Within r²SCAN, Ni$_3$RuPt$_{12}$ (space group P4/mmm, tetragonal) is found to have a conventional cell volume of 232.2 Å³ and a number of atoms in the cell of 16.
Within rev-vdW-DF2, Cu2TaNbS6 (space group Pmc21) is found to have a conventional cell volume (20 atoms) of 390.8 Å³ and a volume per atom of 19.54 Å³.
Within r²SCAN, Sc2AlSi2 (space group Immm) is found to have a conventional cell volume of 174.7 Å³ and a number of atoms in the cell of 10.
AuSn$_2$ (space group I4/mmm, tetragonal) was studied in TPSS, where its conventional cell volume equals 140.6 Å³, its number of formula units Z equals 2 and its volume per atom equals 23.44 Å³.
Within r²SCAN, Mo5OsSi12 (space group C2/m) is found to have a conventional cell volume of 478.1 Å³, a number of formula units Z of 2 and a volume per atom of 13.28 Å³.
Within r²SCAN, BaLa$_2$O$_4$ (space group Fd$\bar{3}$m, cubic) is found to have a conventional cell volume of 1155 Å³, a number of formula units Z of 8 and a volume per atom of 20.63 Å³.
Within GGA-PBE, NbNiAl$_2$ (space group I4/mmm, tetragonal) is found to have a conventional cell volume of 117.3 Å³ and a number of formula units Z of 2.
Zr3IrNi2Zn3 (space group P-62m) was studied in HSE, where its conventional cell volume (9 atoms) equals 143.5 Å³ and its volume per atom equals 15.94 Å³.
Within HISS, Zr$_3$Ti$_3$Ge$_2$As (space group P$\bar{6}$2m, hexagonal) is found to have a conventional cell volume (9 atoms) of 158.6 Å³.
Within r²SCAN+rVV10, NaCd$_2$ScCl$_8$ (space group P2/m, monoclinic) is found to have a conventional cell volume of 289.6 Å³, a number of formula units Z of 1 and a volume per atom of 24.13 Å³.
Al8N4P2SbAs (space group Cm) was studied in GGA-PBEsol, where its conventional cell volume equals 481.8 Å³ and its number of formula units Z equals 2.
TlBiSe$_2$ (space group R$\bar{3}$m, rhombohedral) was studied in LDA, where its conventional cell volume (hexagonal axes, 12 atoms) equals 331.3 Å³.